Computed values

[r2SCAN] Ag2AlO4 (space group I41/a): density = 6.524 g/cm³, mean distance to the nearest neighbour = 1.919 Å, lattice constant a = 5.447 Å, lattice constant c = 10.52 Å, mean distance from the Al site to its 8 nearest neighbours = 2.262 Å
[r2SCAN] Mo3Au2N2 (space group P63/mmc): density = 13.01 g/cm³, energy above competing phases = 110 meV/atom, cohesive energy = 4.96 eV/atom, states at Fermi level = 0.48 per eV per atom
[r2SCAN+rVV10] amorphous Ge37Sb31Se32 (remark: a learned potential made the glass): density = 5.337 g/cm³, Young's modulus = 36.263 GPa, mean coordination = 3.117, mean bond length = 2.604 Å, formation energy = -0.020 eV/atom
[r2SCAN+rVV10] C3H4O2N2 (space group C2/c): density = 1.79 g/cm³, energy above competing phases = 94 meV/atom, cohesive energy = 4.87 eV/atom
[r2SCAN] Ca2Pt4GaGe3 (space group P-4m2) (remark: elastically unstable): density = 10.2 g/cm³
[r2SCAN] Ca8In2Al (space group Immm): density = 2.68 g/cm³